Computed values

Ag₂HgSnTe₂S₂ (C2, #5) by r2SCAN+rVV10 → splitting of the top two valence bands 0.03 eV
Cs₂AsS₅ (P1̄, #2) by r2SCAN+rVV10 → splitting of the top two valence bands 0.23 eV
Pb₂Te₂O₇ (Cm, #8) by r²SCAN → splitting of the top two valence bands 0.25 eV
NaZnCl₃ (C2/c, #15) by r2SCAN+rVV10 → splitting of the top two valence bands 0.00 eV
C₁₆H₁₄N₂O₃S₂ (P1̄, #2) by r2SCAN+rVV10 → splitting of the top two valence bands 0.19 eV
Al₆Ge₅ (R3̄c, #167) by r²SCAN → splitting of the top two valence bands 0.00 eV
Li₂TlCuCl₄ (Cmcm, #63) by r²SCAN → splitting of the top two valence bands 0.00 eV
Na₅TlBr₆ (C2/m, #12) by r2SCAN+rVV10 → splitting of the top two valence bands 0.94 eV
Li₇Cu₂N₃ (R3̄m, #166) by r²SCAN → splitting of the top two valence bands 0.00 eV
LiTl₂AsBr₆ (R3̄, #148) by r2SCAN+rVV10 → splitting of the top two valence bands 0.10 eV
CsHF (I4/mmm, #139) by r2SCAN+rVV10 → splitting of the top two valence bands 0.00 eV
Ag₃NbCl₂F₆ (C2/m, #12) by r²SCAN → splitting of the top two valence bands 0.03 eV
ZnSnF₄ (C2/c, #15) by r²SCAN → splitting of the top two valence bands 1.26 eV
Nb₉O₂₁(AsO₄) (C2, #5) by r²SCAN → splitting of the top two valence bands 0.00 eV
ordered Ge₀.₇₅Si₀.₂₅O₂ (P3₂21, #154) by r²SCAN → splitting of the top two valence bands 0.00 eV
Na₄Er₃YSe₈ (R3̄m, #166) by r2SCAN+rVV10 → splitting of the top two valence bands 0.00 eV